[r²SCAN] VAuAl (space group P6₃/mmc, hexagonal) (remark: not the ground state): conventional cell volume = 95.04 Å³, number of atoms in the cell = 6